Task: estimate the GW (G0W0 from PBE) result for rock-salt SrO in Fm-3m (-2% biaxial strain in the (001) plane).
Answer: calculated smallest direct gap 4.903 eV
Experiment gives unstrained SrO (NaCl structure, Fm-3m) a smallest direct gap of 5.79 eV (2 K, at X).